crystal; space group; method; result
Cs2Hg2P2Se6; C2/m; r2SCAN+rVV10; "nearest-neighbour bond length d(P–Se) 2.16 Å; nearest-neighbour bond length d(Hg–Se) 2.67 Å; nearest-neighbour bond length d(Cs–Se) 3.64 Å"
RaSO4; Pnma; r²SCAN; "nearest-neighbour bond length d(S–O) 1.47 Å; nearest-neighbour bond length d(Ra–O) 2.88 Å"
Ba2Ta2O7; C2/m; r²SCAN; "nearest-neighbour bond length d(Ta–O) 1.83 Å; nearest-neighbour bond length d(Ba–O) 2.67 Å"
AgHgSI; Pmma; r2SCAN+rVV10; "nearest-neighbour bond length d(Hg–S) 2.40 Å; nearest-neighbour bond length d(Ag–S) 2.54 Å; nearest-neighbour bond length d(Ag–I) 2.82 Å"